First-principles data

| Formula | Space group | System | observed | Method | Remark | Result |
|---|---|---|---|---|---|---|
| α-WB | I41/amd | - | a = 3.116, c = 16.91 Å | revPBE | - | lattice parameter a 3.153 Å; unit-cell edge length c 17.029 Å |
| YZnGe | P63/mmc | - | - | r2SCAN | - | shear modulus 62 GPa; Young's modulus 150 GPa |
| La1 Nb1 Si3 | No. 107 | - | - | anisotropic Eliashberg theory in PBEsol | - | Tc obtained by solving the anisotropic Eliashberg equations 4.8 K |
| palmierite-type Ba3Nb2O8 | R-3m | Lu substituting for Ba (6-fold site), 1 in 12 | - | PBEsol | doubtful | total spin moment per cell 0.417 μB; largest atomic spin magnetic moment 0.015 μB |
| Ba2 Pd6 Sb1 Te1 | No. 12 | - | - | r2SCAN | - | spectral reflectance R(λ) at 450 nm 47 %; spectral reflectance R(λ) at 550 nm 48 %; spectral reflectance R(λ) at 633 nm 48 %; spectral reflectance R(λ) at 650 nm 48 % |
| NaMgCrCl6 | P-31c | - | - | r2SCAN+U | - | n-type DOS effective mass 15 m_0; electron effective density of states (Nc) at 300 K 1.5e+21 cm⁻³; energy separation to the next conduction band of the same spin 0.00 eV; energy of the opposite-spin conduction band minimum above the CBM 1.29 eV; hole effective mass mh* 5.9 m_0; mh* (DOS) 7.7 m_0 |
| Sc₄C₃(100) (I4̄3d)/HfZrO₄(001) (P2₁) [ferroelectric hafnia (100)] stack | - | - | - | r2SCAN+rVV10 | - | minimum distance across the interface d_min 2.02 Å |
| Hf2 Pt4 Sb4 Zr1 | No. 121 | - | - | r2SCAN | - | frequency of the highest phonon mode 224 cm^-1; highest zone-centre LO frequency 224 cm^-1; centroid of the phonon DOS 137 cm^-1; Debye temperature from the mean phonon frequency 263 K; width of the largest phonon bandgap 10 cm^-1; zero-point energy correction 25.5 meV per atom |
| As4 I1 K1 O6 | No. 191 | at a temperature of 300 K | - | r2SCAN+rVV10 | - | phonon thermal conductivity in the a direction inside one 100 nm grain 5.0 W m-1 K-1; phonon thermal conductivity in the b direction inside one 100 nm grain 5.0 W m-1 K-1; lattice thermal conductivity κL of an individual 100 nm crystallite along the c axis 0.46 W m-1 K-1 |
| MoGa4 | Im-3m | (100) surface, ending in Mo over 4 Ga | - | r2SCAN | - | work function Φ 2.40 eV |
| Ni5 O6 | No. 12 | - | - | r2SCAN+U | - | conduction-band effective mass 1.40 m_0 |
| PdAu4In | C2/m | - | - | r2SCAN | - | average interband ε₂ between 800 and 2500 nm 29 |
| Br3 I2 Li1 Tl4 | No. 12 | - | - | PBEsol | - | E_f -0.94 eV atom⁻¹ |
| Co2 Ge1 Si2 V1 | No. 123 | - | - | RPA@PBEsol | doubtful: it includes the strain energy of another functional's geometry | E_f -0.14 eV atom⁻¹ |
| Cl6 Na1 Rb1 Zr1 | No. 163 | - | - | r2SCAN+rVV10 | - | E_f -2.23 eV atom⁻¹ |
| As1 B1 Ba3 O3 | No. 194 | - | - | r2SCAN | - | net magnetic moment μ 0.00 μ_B/atom |
| Al2 Gd3 | No. 136 | - | - | r2SCAN | - | electric field gradient Vzz at Al 0.55 ×10²¹ V/m²; ηQ(Al) 0.54; magnitude of the Al quadrupole coupling constant 1.96 MHz; highest-frequency Al NQR line 0.559 MHz |
| Ba2 In1 O6 Pb1 | No. 12 | - | - | r2SCAN+rVV10 | the magnetic order is undecided | maximum atomic magnetic moment μ_max 0.17 μB; saturation magnetic polarisation Js 0.08 T; absolute DOS spin polarization at EF 93 %; lowest energy among non-FM spin configurations, referenced to FM 4 meV per magnetic atom |
| Ga5 Hf1 Ir1 | No. 123 | - | - | r2SCAN | - | C11 205 GPa; C12 62.8 GPa; C13 99.6 GPa; C33 209 GPa; C44 45.7 GPa; C66 33.0 GPa |
| ScZrIr2 | P4/mmm | - | - | PBEsol | - | wavenumber of the lowest-lying optical phonon at the Brillouin zone centre (negative if imaginary) 84.68 cm^-1 |
| Er2 K3 Pm1 Te6 | No. 12 | - | - | r2SCAN+rVV10 shifted to the HSE06 gap | - | long-wavelength index of refraction 2.50; optical permittivity ε_opt 6.23; n(589 nm) 2.79; long-wavelength birefringence 0.176; birefringence at 589 nm 0.315; threshold energy for direct absorption of 1 per micrometer 2.86 eV |
| Sc1 Se3 Y1 | No. 12 | Yᵢ defect, growth conditions giving the lowest defect formation energy | - | r2SCAN+rVV10 with HSE06 band edges | further charges may be stable | formation energy for EF in the middle of the band gap -1.32 eV |
| Cu1 Ga1 Pd4 | No. 65 | - | - | r2SCAN | - | Drude plasma frequency 5.55 eV; rms Fermi velocity ⟨v_F²⟩^(1/2) 7.15 ×10⁵ m/s; ρ0 × λ 12.1 ×10⁻¹⁶ Ω m²; minimum plasma frequency 4.77 eV; largest principal plasma frequency 6.24 eV; ρλ along the most favorable axis 9.91 ×10⁻¹⁶ Ω m² |
| Ag1 K1 O4 S1 | No. 173 | - | - | r2SCAN shifted to the HSE06 gap | - | long-wavelength index of refraction 1.60; optical permittivity ε_opt 2.56; n(589 nm) 1.61; long-wavelength birefringence 0.011; birefringence at 589 nm 0.012; reciprocal dispersive power 60 |